First-principles data

At the LDA level, hexagonal Hf6SeS5 (P-62m) (remark: doubtful: it includes the strain energy of another functional's geometry) shows an E_mix (ref. HfSe and HfS, both P63/mmc) of 10.01 meV atom⁻¹.